DFT results

scandium manganese gallium carbide Sc₂Mn₂Ga₂C [#12], (001) plane strained biaxially by -1.6% | SOGGA | density of states within about 0.2 eV of the Fermi level 0.612 states/eV per atom
barium lead oxide BaPb₃O₄ [#190] | r²SCAN | formation energy -1.68 eV/atom
Ba2H3I [P-3m1], (0001) surface, ending in half a plane of I over Ba | r²SCAN | outer atoms move out from slab middle (I) -0.16 Å
sodium lithium plutonium bromide Na₂LiPuBr₆ [#146] | r²SCAN+rVV10 | electron effective mass 43.00 m_e
yttrium iron carbide Y₂FeC [#71] | r²SCAN+rVV10 | shear modulus 41.6 GPa | Young's modulus 104 GPa | Poisson ratio 0.25 | density 4.83 g/cm³ | hydrostatic bulk modulus 65.4 GPa | universal anisotropy index 1.5
sodium calcium scandium fluoride NaCaScF₆ [#143] | HSE | formation energy -3.81 eV/atom
In₅Ga₂As₂Sb₅ [#160] | r²SCAN | formation energy -0.26 eV/atom
bismuthinite (Bi₂S₃), P incorporated on the S sublattice, 4c position, (x, y, z) = (0.05, 0.25, 0.63), growth chemical potentials minimizing the defect's E_form | r²SCAN+rVV10 with HSE06 band edges | formation energy with Fermi level in mid gap 1.00 eV
SrScSi₄N₇ [#186], neutral missing Si atom, under Si-rich growth conditions, 2a site at x = 0, y = 0, z = 0.45 | r²SCAN | formation energy 8.21 eV
Ca2AlNbO6 [P21/c], electrons | HSE06 + spin-orbit coupling | Seebeck coefficient at 600 K (doping 1e+18 per cm³) -745 μV/K | Seebeck coefficient at 600 K (doping 1e+19 per cm³) -547 μV/K | Seebeck coefficient at 600 K (doping 1e+20 per cm³) -354 μV/K | Seebeck coefficient at 600 K (doping 1e+21 per cm³) -183 μV/K
Ta-Ni-Pt compound Ta₃Ni₂Pt₃ [#71] | r²SCAN | elastic constant (C11) 348 GPa | elastic constant (C12) 206 GPa | elastic constant (C13) 225 GPa | elastic constant (C22) 396 GPa | elastic constant (C23) 218 GPa | elastic constant (C33) 291 GPa
La2Pd5Ge2 [P4/mmm] | r²SCAN | colour CIELAB (L*) 79 | colour CIELAB (a*) -3 | colour CIELAB (b*) 11 | colour CIELAB (C*) 11
LaCu₂BS₄ [#152] | r²SCAN | density 4.74 g/cm³ | energy above competing phases -20 meV/atom | cohesive energy 4.81 eV/atom
ScPS [#129] | r²SCAN | states at the Fermi level per eV per atom of its element (Sc 3d) 0.031 | states at the Fermi level per eV per atom of its element (P 3p) 0.15 | states at the Fermi level per eV per atom of its element (S 3p) 0.023
cobalt nickel platinum silicide CoNi₂PtSi₈ [#123] | r²SCAN | magnetic moment 0.00 μB/atom
terbium tin sulfide Tb₂SnS₅ [#55], electrons in the conduction band | r²SCAN + spin-orbit coupling (remark: The undoped crystal's own electrons and holes change the coefficient by 10 μV/K or more up to 10¹⁸ per cm³ at 600 K and up to 10¹⁹ at 900 K, and the second set's often at heavier doping and lower temperature too. Those values hang on the gap, and on giving electrons and holes the same relaxation time. r2SCAN usually makes a gap too narrow. In the DFT code and without spin-orbit coupling, HSE06 gives these bands a gap of 0.93 eV) | Seebeck coefficient at 600 K (doping 1e+18 per cm³) -365 μV/K | Seebeck coefficient at 600 K (doping 1e+19 per cm³) -240 μV/K | Seebeck coefficient at 600 K (doping 1e+20 per cm³) -110 μV/K
ThOTe [#129], 300 K | r²SCAN+rVV10 | frequency below which heat is carried in 100 nm grains (50%) 84 cm-1 | frequency below which heat is carried in 100 nm grains (90%) 290 cm-1
silver plutonium oxide AgPu₄O₁₂ [#2] | r²SCAN+U | net spin moment (with spin-orbit coupling) 10.50 μB per formula unit
C₂₀H₁₂Ag₂O₄ [#15] | r²SCAN+rVV10 | gap slope with pressure -36.2 meV/GPa | calculated gap slope with log volume 0.39 eV | calculated least direct gap slope with log volume 0.22 eV | hydrostatic bulk modulus 10.8 GPa
RuOF₂ [#29] | r²SCAN+rVV10 | Neel temperature 216 K | mean field temperature 595 K | Curie Weiss temperature -694 K | magnon bandwidth 174 meV | fastest magnon speed 65 km/s
chalcopyrite ZnSiP2 [I-42d] | SOGGA11 | volume 19.0 Å³/atom
gold antimonide AuSb [#194] | r²SCAN | states at the Fermi level per eV per atom of its element (Au 5d) 0.12 | states at the Fermi level per eV per atom of its element (Sb 5s) 0.042 | states at the Fermi level per eV per atom of its element (Sb 5p) 0.58
CuAu-ordered InAlAs₂ | HSE06 + spin-orbit coupling | undoped conductivity over relaxation time (900 K) 0.00048 ×10¹⁸ per Ω m s
indium gallium aluminum arsenide In₂Ga₂Al₃As₇ [#160] | DFT-LDA (remark: doubtful: it includes the strain energy of another functional's geometry) | formation energy -0.32 eV/atom